First-principles data

According to r2SCAN+rVV10, RbCuAu2S2 (C2/m) has an elastic stiffness constant C46 of 3.9 GPa.
At the r²SCAN level, Cs₆U₅O₁₂(AsO₄)₄ (P1̄) shows an elastic stiffness constant C24 of 6.6 GPa, an elastic stiffness constant C25 of 8.3 GPa, an elastic stiffness constant C26 of 6.9 GPa, an elastic stiffness constant C34 of -2.3 GPa, an elastic stiffness constant C35 of 16.7 GPa and an elastic stiffness constant C36 of 5.3 GPa.
According to r2SCAN+rVV10, KSbS₂ (C2/c) has an elastic stiffness constant C11 of 36.6 GPa, an elastic stiffness constant C12 of 18.7 GPa, an elastic stiffness constant C13 of 16.5 GPa, an elastic stiffness constant C22 of 21.5 GPa, an elastic stiffness constant C23 of 7.0 GPa and an elastic stiffness constant C33 of 70.7 GPa.
According to r²SCAN, MgCoCrS₄ (Imma) has an elastic stiffness constant C11 of 163 GPa, an elastic stiffness constant C12 of 48.7 GPa, an elastic stiffness constant C13 of 75.2 GPa, an elastic stiffness constant C22 of 156 GPa, an elastic stiffness constant C23 of 80.5 GPa and an elastic stiffness constant C33 of 129 GPa.